{"formula": "ordered Ga₀.₁₂₅Al₀.₈₇₅N", "sg": "Cm", "xc": "DFT-r2SCAN", "vibrational entropy (50 K) [J/(mol K)]": 0.4, "vibrational entropy (100 K) [J/(mol K)]": 2.6, "vibrational entropy (200 K) [J/(mol K)]": 11.2, "vibrational entropy (298 K) [J/(mol K)]": 21.2, "vibrational entropy (600 K) [J/(mol K)]": 47.6, "vibrational entropy (1000 K) [J/(mol K)]": 71.0}
{"formula": "MnIn₄SnS₈", "sg": "R3m", "xc": "DFT-r2SCAN", "vibrational entropy (50 K) [J/(mol K)]": 57, "vibrational entropy (100 K) [J/(mol K)]": 164, "vibrational entropy (200 K) [J/(mol K)]": 343, "vibrational entropy (298 K) [J/(mol K)]": 469, "vibrational entropy (600 K) [J/(mol K)]": 703, "vibrational entropy (1000 K) [J/(mol K)]": 879}
{"formula": "chalcopyrite CuGaSe₂", "xc": "DFT-r2SCAN", "vibrational entropy (50 K) [J/(mol K)]": 18.4, "vibrational entropy (100 K) [J/(mol K)]": 52.8, "vibrational entropy (200 K) [J/(mol K)]": 107.2, "vibrational entropy (298 K) [J/(mol K)]": 144.0, "vibrational entropy (600 K) [J/(mol K)]": 211.6, "vibrational entropy (1000 K) [J/(mol K)]": 262.4}
{"formula": "MnTiVSe₄", "sg": "Cm", "xc": "DFT-r2SCAN", "vibrational entropy (50 K) [J/(mol K)]": 21.7, "vibrational entropy (100 K) [J/(mol K)]": 77.7, "vibrational entropy (200 K) [J/(mol K)]": 171.5, "vibrational entropy (298 K) [J/(mol K)]": 235.2, "vibrational entropy (600 K) [J/(mol K)]": 353.5, "vibrational entropy (1000 K) [J/(mol K)]": 441.7}